We ran r²SCAN+U on MgV<sub>5</sub>O<sub>10</sub> in P1 and found that its largest atomic moment is 1.46 μB, its magnetisation is 0.47 T and its lead of parallel spins over the best other order is 3 meV per magnetic atom. When UFeAl<sub>2</sub> in Cmcm is calculated with DFT-r2SCAN, the largest atomic moment is 1.32 μB, the magnetisation is 0.32 T, the size of the spin polarisation at Fermi level is 49 % and the lead of parallel spins over the best other order is 36 meV per magnetic atom. We ran DFT-r2SCAN on MoCrAl3Si in Pc and found that its largest atomic moment is 2.73 μB, its magnetisation is 0.00 T, its size of the spin polarisation at Fermi level is 0.00 % and its lead of parallel spins over the best other order is -113 meV per magnetic atom. We ran r²SCAN+U on CaVO(PO<sub>4</sub>) in C2/c (remark: the magnetic order is undecided) and found that its largest atomic moment is 1.48 μB, its magnetisation is 0.00 T and its lead of parallel spins over the best other order is 0.0 meV per magnetic atom. When V<sub>3</sub>MoN<sub>4</sub> in P-4m2 is calculated with DFT-r2SCAN, the largest atomic moment is 1.24 μB, the magnetisation is 0.00 T and the size of the spin polarisation at Fermi level is 0.00 %. When U<sub>2</sub>Co<sub>2</sub>Au<sub>5</sub>Ge<sub>4</sub> in I4/mmm is calculated with DFT-r2SCAN, the largest atomic moment is 2.41 μB, the magnetisation is 0.00 T, the size of the spin polarisation at Fermi level is 0.00 % and the lead of parallel spins over the best other order is -42 meV per magnetic atom. When LaCrGa<sub>3</sub> in Pm-3m is calculated with SCAN, the largest atomic moment is 1.14 μB, the magnetisation is 0.12 T, the size of the spin polarisation at Fermi level is 16 % and the lead of parallel spins over the best other order is 25 meV per magnetic atom. When Mn<sub>5</sub>Ir<sub>3</sub> in Cmmm is calculated with DFT-r2SCAN (remark: the magnetic order is undecided), the largest atomic moment is 3.70 μB, the magnetisation is 0.37 T, the size of the spin polarisation at Fermi level is 24 % and the lead of parallel spins over the best other order is -216 meV per magnetic atom.